{"formula": "Zr2TiAs2", "sg": "P4/mbm", "xc": "r²SCAN", "interband part of Im ε(ω) at a photon energy of 0.5 eV": 78, "interband part of Im ε(ω) at a photon energy of 0.75 eV": 59, "interband part of Im ε(ω) at a photon energy of 1 eV": 39, "interband part of Im ε(ω) at a photon energy of 1.25 eV": 27, "interband part of Im ε(ω) at a photon energy of 1.5 eV": 18, "interband part of Im ε(ω) at a photon energy of 2 eV": 15}
{"formula": "hollandite KCr4O8", "xc": "r²SCAN", "net magnetization [T]": 0.75, "P(EF) [%]": 100, "measured": "saturation moment per atom 0.68 μB"}
{"formula": "As2 Mg1 O4", "sg": "P4_2/mbc, #135", "xc": "r²SCAN", "main component Vzz of the EFG tensor at Mg [×10²¹ V/m²]": 1.99, "ηQ(Mg)": 0.38, "magnitude of the Mg quadrupole coupling constant [MHz]": 9.58, "frequency of the uppermost Mg NQR line [MHz]": 2.80, "main component Vzz of the EFG tensor at As [×10²¹ V/m²]": -29.3, "ηQ(As)": 0.17}
{"formula": "Ga1 Sn1 Te1", "sg": "R-3m, #166", "xc": "r2SCAN+rVV10", "shear modulus of elasticity [GPa]": 15.9, "Young's modulus of elasticity [GPa]": 40.2, "Poisson ratio": 0.26, "ρ [g cm⁻³]": 5.44, "bulk modulus (K) [GPa]": 27.0, "universal anisotropy index A^U": 0.57}
{"formula": "Ba4 O19 Sb6", "sg": "I23, #197", "case": "molybdenum-for-antimony substitution (Mo_Sb)", "xc": "r2SCAN with HSE06 band edges", "unpaired-spin count for q = +1": 0.00, "unpaired-spin count for q = 0": 1}
{"formula": "GdV0.875Ti0.125O3", "sg": "Pnma, #62", "case": "chemically disordered alloy", "xc": "HSE06", "calculated E_gap [eV]": 1.1}
{"formula": "Bi1 Nb3 Te3", "sg": "P6_3/m, #176", "xc": "r2SCAN+rVV10", "Bi-6s N(EF) per eV per Bi atom": 0.011, "Bi-6p N(EF) per eV per Bi atom": 0.27, "Nb-4d N(EF) per eV per Nb atom": 0.61, "Te-5s N(EF) per eV per Te atom": 0.005, "Te-5p N(EF) per eV per Te atom": 0.12}
{"formula": "CoPO4", "sg": "Pnma", "xc": "PBEsol", "remark": "not the ground state; doubtful: the moment doesn't fit the electron count, so bands are partly filled on this k-mesh", "calculated gap between the highest occupied and lowest unoccupied levels [eV]": 0.000}
{"formula": "Al1 Ga1 In1 N3", "sg": "I2_12_12_1, #24", "xc": "MACE-MPA-0 (machine-learned potential)", "remark": "doubtful: a label or description may not fit the structure that was computed", "energy difference ΔE with respect to the Pmm2 arrangement having 60% dissimilar-atom pairs [meV per atom]": -3.163}
{"formula": "ordered Si0.75Ge0.25C", "sg": "P-43m, #215", "xc": "r²SCAN", "calculated E_gap [eV]": 1.9}
{"formula": "ordered In0.5Ga0.5P0.5Sb0.5", "sg": "Cm, #8", "xc": "r²SCAN", "heat of formation [eV/atom]": -0.3}
{"formula": "In2 S7 Sn3", "sg": "P2_1/m, #11", "xc": "r2SCAN with spin–orbit coupling", "remark": "The undoped crystal's own electrons and holes change the coefficient by 10 μV/K or more up to 10¹⁸ per cm³ at 600 K and up to 10¹⁹ at 900 K, and the second set's often at heavier doping and lower temperature too. Those values hang on the gap, and on giving electrons and holes the same relaxation time. r2SCAN usually makes a gap too narrow. HSE06 gives these bands a gap of 1.02 eV", "undoped Seebeck coefficient at 600 K [uV/K]": -109, "undoped Seebeck coefficient at 900 K [uV/K]": -59}
{"formula": "SrCdO2", "sg": "Pnma", "xc": "SevenNet-0 (machine-learned potential)", "lowest zone-centre optic mode frequency (negative when imaginary) [cm-1]": 53.14}
{"formula": "Ag1 Al4 Sr1", "sg": "Cmcm, #63", "xc": "r²SCAN", "heat of formation [eV/atom]": -0.1}
{"formula": "CsIO3", "sg": "Pmn21", "xc": "r²SCAN", "high-frequency dielectric constant": 3.19, "ε0 − ε∞": 3.29, "refractive index": 1.79, "birefringence magnitude": 0.076, "reflectance R (hν < Eg)": 0.080, "electronic polarizability [Å³ per formula unit]": 10.4}
{"formula": "C10H15ClN4O2S", "sg": "P-1, #2", "xc": "r2SCAN+rVV10", "CBM effective mass [m0]": 7.70}